Computed values

LiP5 (Pna21), positive charge carriers (holes) / r2SCAN with spin–orbit coupling / highest power factor over relaxation time (300 K): 12 ×10¹⁰ W/(m K² s) / highest power factor over relaxation time (600 K): 24 ×10¹⁰ W/(m K² s) / highest power factor over relaxation time (900 K): 33 ×10¹⁰ W/(m K² s)
BeO (Pm-3n), neutral Be-site vacancy, 48 atoms per supercell / DFT-PBEsol / net spin moment of the cell: 2 μB / largest spin moment on one atom: 0.328 μB